PtRhNi6 (P4/mmm, tetragonal) / DFT (r2SCAN) / absorption of a small sphere in water (400 to 700 nm) 12 μm²/μm³ / absorption of a small sphere in water (700 to 1350 nm) 3.3 μm²/μm³